Computed values

According to PBE, K2Mn(SO4)2·2H2O in #2 has a conventional cell volume (Z = 2) of 478.0 Å³ and a volume per atom of 12.58 Å³.